crystal	space group	functional	remark	B/G	longitudinal sound velocity v_L [km/s]	transverse wave speed c_T [km/s]	mean sound velocity v_m [km/s]	Debye temperature [K]	minimum phonon thermal conductivity [W m-1 K-1]
C₃₈H₃₂As₂	C2	r²SCAN+rVV10	-	3.85	3.10	1.36	1.54	210	0.69
TiCuPSe₅	P1̄	r²SCAN+rVV10	-	1.89	2.95	1.64	1.83	189	0.42
GaIn₂Ag₃Se₆	C2	r²SCAN+rVV10	-	4.24	3.55	1.51	1.70	170	0.41
Zn₃MgSr₂Ge₄	P4̄m2	r²SCAN	metallic, and in good metals electrons carry most of the heat	1.56	4.57	2.69	2.98	322	0.73
GaAg₂Mg₃Y₃	P6̄2m	r²SCAN	metallic, and in good metals electrons carry most of the heat	3.34	4.18	1.93	2.18	227	0.55
InZnSr₂	Fm3̄m	r²SCAN	metallic, and in good metals electrons carry most of the heat	1.65	3.40	1.97	2.19	206	0.41
ZnFeTi₄	P4/mmm	r²SCAN	metallic, and in good metals electrons carry most of the heat	2.06	6.30	3.42	3.82	460	1.2
GaLaBa₂S₅	P1̄	r²SCAN+rVV10	-	1.94	3.95	2.19	2.44	240	0.51
InPd₂Hf₂Sb	I4̄2d	r²SCAN	-	2.19	4.47	2.38	2.66	287	0.67
indium monosulfide	P6₃/mmc	r²SCAN+rVV10	-	1.76	3.38	1.92	2.14	214	0.46
Y2Pd4AlGe3	P-4m2	r²SCAN	metallic, and in good metals electrons carry most of the heat	3.35	4.78	2.21	2.49	282	0.74
PtCoZr₂	Pmc2₁	r²SCAN	metallic, and in good metals electrons carry most of the heat	3.62	4.51	2.03	2.29	261	0.70